At the hybrid DFT (HSE06) level, AlO3Sb (space group R3m) shows a conventional cell volume (hexagonal axes, Z = 3) of 170.9 Å³.

At the MS0 level, BaSiTe3 (space group P-1) shows a conventional cell volume of 387.1 Å³, a number of formula units Z of 2 and a volume per atom of 38.71 Å³.